According to LAK, TiGe (F-43m) has a unit cell volume (Z = 4) of 210.2 Å³.
At the HSE06 level, N-Nb2O5 (C2/m) shows a unit cell volume of 1567 Å³ and a number of atoms in the cell of 112.
According to GFN1-xTB (tight binding), hexagonal close-packed Pd has a unit cell volume (2 atoms) of 31.75 Å³.
According to r2SCAN, Nb3Hf (Fm-3m) has a unit cell volume (16 atoms) of 302.4 Å³.
According to PBE, ZnPbS2 (R-3m) has a unit cell volume (hexagonal axes, Z = 3) of 256.6 Å³ and a volume per atom of 21.38 Å³.
According to r2SCAN, Na2CS3 (P-62m) has a unit cell volume (Z = 1) of 125.0 Å³.
At the rVV10 level, TaLuS4 (P2/m) shows a unit cell volume of 135.6 Å³ and a number of formula units Z of 1.
According to OFR2, SnNaS2 (R-3m) has a unit cell volume (hexagonal axes) of 257.3 Å³ and a number of formula units Z of 3.
At the PBE level, Cd2EuP2 (P-3m1) shows a unit cell volume of 116.4 Å³ and a number of formula units Z of 1.
According to r2SCAN+rVV10, Tl2Se2S (P21/c) has a unit cell volume (Z = 4) of 577.8 Å³ and a volume per atom of 28.89 Å³.
According to PET-OMat-S (machine-learned potential), Co3Fe2Mn6Ge (Amm2) has a unit cell volume (Z = 2) of 287.1 Å³.
At the SevenNet-0+D3(BJ) (machine-learned potential) level, cristobalite-type BPO4 (I-4) shows a unit cell volume (Z = 2) of 127.0 Å³.